DFT results

melanothallite (Cu2OCl2); DFT-r2SCAN; volume of the unit cell (Z = 8): 711.7 Å³; volume per atom: 17.79 Å³